DFT results

| compound | symmetry | method | result |
|---|---|---|---|
| Gd-Sc-Cu compound GdScCu4 | Pmma | PBEsol | mean atomic volume 16.2 Å^3/atom |
| α-BaZn2As2 | Pnma | r2SCAN | E_hull 0.0 meV per atom; atomization energy per atom 2.98 eV per atom; density 5.99 g/cm^3 |